KLiSn (I4/mmm), recoil-free γ-ray resonance absorption by tin-119 by DFT (r2SCAN) -> isomer shift against CaSnO3 or SnO2 (Sn) 2.14 mm/s, quadrupole splitting (Sn) 0.08 mm/s, field gradient Vzz (Sn) -1.02 ×10²¹ V/m², field gradient's asymmetry (Sn) 0.00
Pd₄In₃Sn (Im3̄m), recoil-free γ-ray resonance absorption by tin-119 by DFT (r2SCAN) -> isomer shift against CaSnO3 or SnO2 (Sn) 1.68 mm/s, quadrupole splitting (Sn) 0.00 mm/s